First-principles data

LDA run on CaCl2 (Fm-3m) finished: unit-cell volume = 278.1 Å³, number of formula units Z = 4
r2SCAN+rVV10 run on CuMg2GaS4 (I-42m) finished: unit-cell volume (16 atoms) = 325.6 Å³
MACE-MPA-0+D3(BJ) (machine-learned potential) run on Rb2K4AsBi (Amm2) finished: unit-cell volume (16 atoms) = 665.9 Å³
r2SCAN+rVV10 run on Ca5Zr3F22 (P2_12_12) finished: unit-cell volume = 720.0 Å³, number of formula units Z = 2, volume per atom = 12.00 Å³
r2SCAN run on YMnGa4 (Cmcm) finished: unit-cell volume = 429.4 Å³, number of formula units Z = 4
AM05 run on Au2ZnSiSe2Te2 (C2) finished: unit-cell volume = 408.5 Å³, number of formula units Z = 2
SCAN+rVV10 run on NbW2Ta (Immm) finished: unit-cell volume = 131.4 Å³, number of formula units Z = 2
EAM (force field) run on Ni2Cu3Al3 (C2/m) finished: unit-cell volume = 214.5 Å³, number of formula units Z = 2
r2SCAN run on NaAgTlAlS4 (I-4) finished: unit-cell volume = 388.9 Å³, number of formula units Z = 2
r2SCAN run on vacancy-ordered double perovskite cesium hexabromostannate finished: unit-cell volume = 1325 Å³, number of formula units Z = 4
BLYP run on Nb5Si3 (I4/mcm) finished: unit-cell volume (Z = 4) = 539.5 Å³
PBEsol run on Al2NAs (P-4m2) finished: unit-cell volume (Z = 1) = 62.24 Å³, volume per atom = 15.56 Å³
PET-MAD-S 1.6 (machine-learned potential) run on rutile tungsten dioxide finished: unit-cell volume (Z = 2) = 66.02 Å³, volume per atom = 11.00 Å³
r2SCAN run on Cs3Ag3Bi2 (Cmce) finished: unit-cell volume = 1352 Å³, number of formula units Z = 4, volume per atom = 42.25 Å³
PET-OMat-S+D3(BJ) (machine-learned potential) run on Y2ScAlN4 (P2/m) finished: unit-cell volume = 96.94 Å³, number of formula units Z = 1
r2SCAN run on FeSi (Pm-3m) finished: unit-cell volume = 20.28 Å³, number of atoms in the cell = 2
PBE run on CdZnTe2 (P3m1) finished: unit-cell volume (8 atoms) = 264.6 Å³
r2SCAN run on GeSiO4 (C222_1) finished: unit-cell volume = 343.9 Å³, number of atoms in the cell = 24, volume per atom = 14.33 Å³
PET-OMat-S (machine-learned potential) run on LaNi2As2 (I4/mmm) finished: unit-cell volume = 174.1 Å³, number of atoms in the cell = 10
PBEsol run on Ir2Ni (C2/m) finished: unit-cell volume (Z = 4) = 156.0 Å³
r2SCAN run on Rb4Hf3O8 (R-3m) finished: unit-cell volume (hexagonal axes) = 722.7 Å³, number of formula units Z = 3, volume per atom = 16.06 Å³
r2SCAN+D3(BJ)-ATM run on BiTaSe4 (I4_1/a) finished: unit-cell volume = 656.1 Å³, number of formula units Z = 4, volume per atom = 27.34 Å³
r2SCAN run on ZnBe2Te3 (Imm2) finished: unit-cell volume (12 atoms) = 294.4 Å³, volume per atom = 24.53 Å³
PBEsol+D3(BJ) run on CsRb3I2Br2 (I4/mmm) finished: unit-cell volume = 702.9 Å³, number of atoms in the cell = 16, volume per atom = 43.93 Å³